Calculated properties

Calculations on tetragonal CoAs2O4 (P4_2/m) (evaluated at temperature T = 600 K) with r²SCAN+U yield an upper cut-off frequency enclosing 50% of the integrated spectral thermal conductivity κ(ω) of 48 cm⁻¹ and an upper cut-off frequency enclosing 90% of the integrated spectral thermal conductivity κ(ω) of 230 cm⁻¹.
Calculations on Zn3TaN4 (Pmn21) with r2SCAN yield a volume of 12 Å³/atom.